DFT results

* Al2NP (R3m, rhombohedral): DFT (LDA) volume of the unit cell (hexagonal axes, 12 atoms) 175.4 Å³
* Ga2AlB2N5 (Cm): hybrid DFT (HSE06) volume of the unit cell (20 atoms) 175.2 Å³
* CaZn2 (P6/mmm, hexagonal): DFT-PBEsol volume of the unit cell (3 atoms) 62.37 Å³
* Th3IrAl3Si2 (P-62m): DFT (r2SCAN) volume of the unit cell (Z = 1) 190.0 Å³
* TiNbCN (P4/mmm, tetragonal): DFT-PBEsol volume of the unit cell 40.92 Å³, number of formula units Z 1, volume per atom 10.23 Å³
* Cr2VO6 (Pbcn, orthorhombic): r²SCAN+U volume of the unit cell (36 atoms) 367.2 Å³
* Pd2CoCuIn8 (P422, tetragonal): revPBE volume of the unit cell (Z = 1) 254.4 Å³, volume per atom 21.20 Å³
* Ba3Sn3Bi4 (I-43d, cubic): DFT (r2SCAN) volume of the unit cell 1509 Å³, number of atoms in the cell 40